{"compound": "Ca2MgSi2O7", "space_group": "P-421m", "method": "r²SCAN", "conventional cell volume (24 atoms) [Å³]": 304.8}